| crystal | space group | case | functional | result |
|---|---|---|---|---|
| CuMnHfSe₄ | Imma, orthorhombic | at 300 K | r2SCAN meta-GGA | cubic forces at classical thermal displacements percent of harmonic 23; four phonon percent of heat carrying phonons scattering 10; tunnelling percent of conductivity 6 |
| γ′-Co₄N | - | - | r2SCAN meta-GGA | mean on site force constant (Co) 158 N/m; mean on site force constant (N) 308 N/m |